Computed values

[r2SCAN+rVV10] C18H18CoN4O6 (space group P-1, #2): total magnetic moment = 3.00 μB per formula unit
[r2SCAN+U] K2LiCrF6 (space group Fm-3m, #225): total magnetic moment = 0.00 μB per formula unit
[HSE06] K4IrS4 (space group C2/m, #12) (remark: not the ground state): total magnetic moment = 3.00 μB per formula unit
[HSE06] La8YSc7O24 (space group P-1): total magnetic moment = 0.00 μB per formula unit
[PBE+U] Eu4SrSe5 (space group C2/m, #12) (remark: another spin order may be lower): total magnetic moment = 28.0 μB per formula unit
[HSE06] NaAlSnS4 (space group I-4, #82): total magnetic moment = 0.00 μB per formula unit
[PBEsol] K3RhAs (space group P4/nmm, #129): total magnetic moment = 0.00 μB per formula unit
[r2SCAN+rVV10] Hf8B3Te6 (space group R-3m, #166) (remark: the magnetic order is undecided): total magnetic moment = 1.78 μB per formula unit
[r2SCAN+rVV10] CsCeFeS3 (space group P2_1/m, #11): total magnetic moment = 0.00 μB per formula unit
[r2SCAN+U] Tl2AgNpBr8 (space group P2/m, #10): total magnetic moment = 3.10 μB per formula unit
[r2SCAN] B20 manganese monosilicide: total magnetic moment = 2.02 μB per formula unit
[HSE06+D3] GaTe2O4F3 (space group C2/c, #15): total magnetic moment = 0.00 μB per formula unit